Simulation summary

DFT-r2SCAN predicts that BaCaGa2 (#62) has an average partial charge on barium by Bader partitioning of 1.18 e, an average partial charge on calcium by Bader partitioning of 1.31 e and an average partial charge on gallium by Bader partitioning of -1.25 e.
DFT-r2SCAN predicts that Ti3Mn2Cu (#123) has an average partial charge on titanium by Bader partitioning of 1.10 e, an average partial charge on manganese by Bader partitioning of -1.05 e and an average partial charge on copper by Bader partitioning of -1.21 e.
DFT-r2SCAN gives Sr3CaAg4 (#6) an average partial charge on strontium by Bader partitioning of 1.29 e, an average partial charge on calcium by Bader partitioning of 1.34 e and an average partial charge on silver by Bader partitioning of -1.30 e.
DFT-r2SCAN predicts that Ca3Pt2As3 (#63) has an average partial charge on calcium by Bader partitioning of 1.44 e, an average partial charge on platinum by Bader partitioning of -1.06 e and an average partial charge on arsenic by Bader partitioning of -0.73 e.
r²SCAN+rVV10 gives Tm6CoBi2 (#189) an average partial charge on thulium by Bader partitioning of 1.10 e, an average partial charge on cobalt by Bader partitioning of -2.71 e and an average partial charge on bismuth by Bader partitioning of -1.95 e.
r²SCAN+rVV10 gives BaLaCuTe3 (P21/m) an average partial charge on barium by Bader partitioning of 1.41 e, an average partial charge on lanthanum by Bader partitioning of 1.73 e, an average partial charge on copper by Bader partitioning of 0.18 e and an average partial charge on tellurium by Bader partitioning of -1.11 e.
DFT-r2SCAN predicts that LaRhAl (P-62m) has an average partial charge on lanthanum by Bader partitioning of 1.32 e, an average partial charge on rhodium by Bader partitioning of -2.13 e and an average partial charge on aluminum by Bader partitioning of 0.81 e.
DFT-r2SCAN predicts that Pd4Au3 (#71) has an average partial charge on palladium by Bader partitioning of 0.07 e and an average partial charge on gold by Bader partitioning of -0.09 e.
DFT-r2SCAN gives Ti2Al (#194) an average partial charge on titanium by Bader partitioning of 0.69 e and an average partial charge on aluminum by Bader partitioning of -1.37 e.
DFT-r2SCAN predicts that V9S8 (P1) has an average partial charge on vanadium by Bader partitioning of 1.05 e and an average partial charge on sulfur by Bader partitioning of -1.18 e.
r²SCAN+rVV10 predicts that FrRb2Sb (#225) has an average partial charge on francium by Bader partitioning of 0.63 e, an average partial charge on rubidium by Bader partitioning of 0.68 e and an average partial charge on antimony by Bader partitioning of -1.98 e.
DFT-r2SCAN gives CrFe (P4/nmm) an average partial charge on chromium by Bader partitioning of 0.20 e and an average partial charge on iron by Bader partitioning of -0.20 e.